Simulation summary

| compound | space group | system | functional | remark | result |
|---|---|---|---|---|---|
| tetragonal Sr$_{2}$MnHfO$_{6}$ | I4/m, #87 | - | r2SCAN | - | heat of formation -3.14 eV atom⁻¹ |
| SmBS3 | Pna21 | - | r2SCAN | signs depend on the cell's orientation | piezoelectric coefficient e15 -0.34 C/m²; piezoelectric coefficient e24 -0.08 C/m²; piezoelectric coefficient e31 -0.18 C/m²; piezoelectric coefficient e32 -0.18 C/m²; piezoelectric coefficient e33 -0.02 C/m² |
| Sr2PtZn | Amm2 | - | r2SCAN | - | bulk modulus B$_{0}$ 38 GPa |
| rhombohedral ordered In$_{0.25}$Al$_{0.75}$BO$_{3}$ | R32, #155 | - | r2SCAN | - | Al quadrupolar coupling magnitude 1.38 MHz; highest nuclear quadrupole resonance frequency of aluminum 0.409 MHz |
| orthorhombic Ir$_{7}$Zn$_{5}$B$_{3}$ | Pmma, #51 | - | r2SCAN | - | heat of formation -0.32 eV atom⁻¹ |
| hexagonal LaCuGa | P6$_{3}$/mmc, #194 | - | r2SCAN | - | imaginary part of the interband dielectric function at 0.5 eV 51; imaginary part of the interband dielectric function at 0.75 eV 60; imaginary part of the interband dielectric function at 1 eV 40; imaginary part of the interband dielectric function at 1.25 eV 25; imaginary part of the interband dielectric function at 1.5 eV 15; imaginary part of the interband dielectric function at 2 eV 7.9 |
| tetragonal B$_{3}$N$_{2}$Sb | P-4m2, #115 | - | r2SCAN | - | calculated band-gap energy 0.00 eV |
| tetragonal Ti$_{2}$NiGa$_{2}$ | P4/mbm, #127 | - | r2SCAN | - | Fermi-level DOS projected onto Ti 3d orbitals (per eV per Ti atom) 0.82; Fermi-level DOS projected onto Ni 3d orbitals (per eV per Ni atom) 0.36; Fermi-level DOS projected onto Ga 4s orbitals (per eV per Ga atom) 0.017; Fermi-level DOS projected onto Ga 4p orbitals (per eV per Ga atom) 0.12 |
| triclinic Li$_{3}$Ga(BO$_{3}$)$_{2}$ | P-1, #2 | at 600 K | r2SCAN | - | wavenumber below which modes carry 50% of the heat in a polycrystal with 100 nm grains 76 1/cm; wavenumber below which modes carry 90% of the heat in a polycrystal with 100 nm grains 234 1/cm |
| hexagonal YAuSi | P-6m2, #187 | (11-20) facet, 10.7 Å film | r2SCAN | - | surface energy σ 1.53 J/m^2 |
| ilmenite-type CuVO3 | R-3 | interstitial V | r2SCAN with HSE06 band edges | further charges may be stable | ZPL energy for hole capture by the +3 charge state 0.83 eV; structural relaxation energy after a defect of charge +3 captures a hole 0.20 eV; E$_{em}$ (radiative h⁺ capture, initial charge +3) 0.63 eV; full width at half maximum of the emission band at 300 K for hole capture at charge +3 0.24 eV |
| CaNiO3 | P63mc | - | r2SCAN+U | - | principal EFG component V$_{zz}$ at the Ca site 1.31 ×10²¹ V/m²; EFG asymmetry parameter η at the Ca site 0.00; Ca quadrupolar coupling magnitude 1.29 MHz; highest nuclear quadrupole resonance frequency of calcium 0.276 MHz; principal EFG component V$_{zz}$ at the Ni site 1.88 ×10²¹ V/m²; EFG asymmetry parameter η at the Ni site 0.00 |
| tetragonal CoPdP | P4/nmm, #129 | neutral Pd vacancy, Pd-rich | r2SCAN | - | defect formation enthalpy ΔH$_{f}$ 0.99 eV |
| BaTiS3 | Cmmm | - | TASK | - | CBM effective mass 0.30 m_e |
| AlGaN$_{2}$(10-10) with a Ti$_{3}$Ir overlayer | - | - | r2SCAN | - | interfacial energy γ -0.22 J/m^2 |
| cubic IrGa | P2$_{1}$3, #198 | - | r2SCAN | - | plasma frequency 1.95 eV; root-mean-square Fermi velocity 2.73 ×10⁵ m/s; product of resistivity and mean free path 38.4 ×10⁻¹⁶ Ω m² |